{"formula": "Sr3Pd2Zn2P4", "sg": "P-3m1, #164", "xc": "DFT (r2SCAN)", "unscreened Drude plasma frequency ħω_p [eV]": 3.58, "lowest principal unscreened plasma frequency [eV]": 0.19, "lowest plasmon energy ħω_pl [eV]": 1.50, "interband transition threshold [eV]": 0.61, "energy width of the transparent range above the plasmon [eV]": 0.00, "solar absorptance αs (opaque) [%]": 61}
{"formula": "BaCa6Mg", "sg": "R-3m, #166", "xc": "DFT (r2SCAN)", "unscreened Drude plasma frequency ħω_p [eV]": 2.60, "lowest principal unscreened plasma frequency [eV]": 2.21, "lowest plasmon energy ħω_pl [eV]": 4.15, "energy width of the transparent range above the plasmon [eV]": 0.00, "plasmonic FOM (−Re ε/Im ε) at 633 nm": 1.6, "solar absorptance αs (opaque) [%]": 27}
{"formula": "La2Pt2Au3", "sg": "C2/m, #12", "xc": "DFT (r2SCAN)", "unscreened Drude plasma frequency ħω_p [eV]": 3.77, "lowest principal unscreened plasma frequency [eV]": 3.11, "lowest plasmon energy ħω_pl [eV]": 11.42, "solar absorptance αs (opaque) [%]": 47, "luminous transmittance of a 10 nm thick film [%]": 31, "hyperbolic window width [eV]": 0.00}
{"formula": "TbNi4P2", "sg": "P42/mnm, #136", "xc": "DFT (r2SCAN)", "unscreened Drude plasma frequency ħω_p [eV]": 2.82, "lowest principal unscreened plasma frequency [eV]": 2.60, "plasmonic FOM (−Re ε/Im ε) at 633 nm": 0.21, "solar absorptance αs (opaque) [%]": 43, "luminous transmittance of a 10 nm thick film [%]": 35, "mean interband ε″ (800–2500 nm)": 39}
{"formula": "Ba2Au2Bi", "sg": "Immm, #71", "xc": "r2SCAN+rVV10", "unscreened Drude plasma frequency ħω_p [eV]": 3.79, "lowest principal unscreened plasma frequency [eV]": 2.12, "lowest plasmon energy ħω_pl [eV]": 8.07, "solar absorptance αs (opaque) [%]": 51, "luminous transmittance of a 10 nm thick film [%]": 28, "hyperbolic window width [eV]": 0.07}
{"formula": "Ti6C2O3N", "sg": "C2/m, #12", "xc": "DFT (r2SCAN)", "unscreened Drude plasma frequency ħω_p [eV]": 5.20, "lowest principal unscreened plasma frequency [eV]": 2.84, "lowest plasmon energy ħω_pl [eV]": 12.11, "plasmonic FOM (−Re ε/Im ε) at 633 nm": 0.27, "solar absorptance αs (opaque) [%]": 35, "luminous transmittance of a 10 nm thick film [%]": 34}
{"formula": "CaAu2Ge", "sg": "Cmcm, #63", "xc": "DFT (r2SCAN)", "unscreened Drude plasma frequency ħω_p [eV]": 3.63, "lowest principal unscreened plasma frequency [eV]": 3.13, "lowest plasmon energy ħω_pl [eV]": 12.63, "solar absorptance αs (opaque) [%]": 45, "luminous transmittance of a 10 nm thick film [%]": 25, "hyperbolic window width [eV]": 0.00}
{"formula": "CoCu3Ga6", "sg": "P3m1, #156", "xc": "DFT (r2SCAN)", "unscreened Drude plasma frequency ħω_p [eV]": 5.17, "lowest principal unscreened plasma frequency [eV]": 2.99, "lowest plasmon energy ħω_pl [eV]": 14.80, "plasmonic FOM (−Re ε/Im ε) at 633 nm": 0.11, "solar absorptance αs (opaque) [%]": 38, "luminous transmittance of a 10 nm thick film [%]": 19}
{"formula": "Ca2Pt2ZnIn3", "sg": "Cm", "xc": "DFT (r2SCAN)", "unscreened Drude plasma frequency ħω_p [eV]": 4.68, "lowest principal unscreened plasma frequency [eV]": 3.60, "lowest plasmon energy ħω_pl [eV]": 11.96, "plasmonic FOM (−Re ε/Im ε) at 633 nm": 0.33, "solar absorptance αs (opaque) [%]": 40, "luminous transmittance of a 10 nm thick film [%]": 32}
{"formula": "Pd6Te", "sg": "R-3m", "xc": "DFT (r2SCAN)", "unscreened Drude plasma frequency ħω_p [eV]": 4.63, "lowest principal unscreened plasma frequency [eV]": 3.91, "plasmonic FOM (−Re ε/Im ε) at 633 nm": 0.44, "solar absorptance αs (opaque) [%]": 35, "luminous transmittance of a 10 nm thick film [%]": 27, "hyperbolic window width [eV]": 0.00}
{"formula": "Ti2Rh5Ir", "sg": "Amm2, #38", "xc": "DFT (r2SCAN)", "unscreened Drude plasma frequency ħω_p [eV]": 4.90, "lowest principal unscreened plasma frequency [eV]": 4.73, "lowest plasmon energy ħω_pl [eV]": 10.32, "solar absorptance αs (opaque) [%]": 36, "luminous transmittance of a 10 nm thick film [%]": 8, "hyperbolic window width [eV]": 0.00}
{"formula": "FeRhIr4", "sg": "Pmmm, #47", "xc": "DFT (r2SCAN)", "unscreened Drude plasma frequency ħω_p [eV]": 5.96, "lowest principal unscreened plasma frequency [eV]": 4.77, "plasmonic FOM (−Re ε/Im ε) at 633 nm": 0.55, "solar absorptance αs (opaque) [%]": 23, "luminous transmittance of a 10 nm thick film [%]": 9, "hyperbolic window width [eV]": 0.00}
{"formula": "NbV2Ru", "sg": "P4/mmm", "xc": "DFT (r2SCAN)", "unscreened Drude plasma frequency ħω_p [eV]": 6.03, "lowest principal unscreened plasma frequency [eV]": 5.92, "lowest plasmon energy ħω_pl [eV]": 11.10, "plasmonic FOM (−Re ε/Im ε) at 633 nm": 0.35, "solar absorptance αs (opaque) [%]": 32, "luminous transmittance of a 10 nm thick film [%]": 13}
{"formula": "V3Rh", "sg": "Cmcm, #63", "xc": "DFT (r2SCAN)", "unscreened Drude plasma frequency ħω_p [eV]": 3.81, "lowest principal unscreened plasma frequency [eV]": 3.56, "lowest plasmon energy ħω_pl [eV]": 10.34, "plasmonic FOM (−Re ε/Im ε) at 633 nm": 0.30, "solar absorptance αs (opaque) [%]": 32, "luminous transmittance of a 10 nm thick film [%]": 14}
{"formula": "MgIrGe2", "sg": "Cmcm, #63", "xc": "DFT (r2SCAN)", "unscreened Drude plasma frequency ħω_p [eV]": 4.23, "lowest principal unscreened plasma frequency [eV]": 3.72, "lowest plasmon energy ħω_pl [eV]": 18.87, "solar absorptance αs (opaque) [%]": 48, "luminous transmittance of a 10 nm thick film [%]": 25, "hyperbolic window width [eV]": 0.00}
{"formula": "MgZnIn14", "sg": "P4/mmm, #123", "xc": "DFT (r2SCAN)", "unscreened Drude plasma frequency ħω_p [eV]": 7.82, "lowest principal unscreened plasma frequency [eV]": 7.72, "lowest plasmon energy ħω_pl [eV]": 11.13, "plasmonic FOM (−Re ε/Im ε) at 633 nm": 2.9, "solar absorptance αs (opaque) [%]": 9, "luminous transmittance of a 10 nm thick film [%]": 14}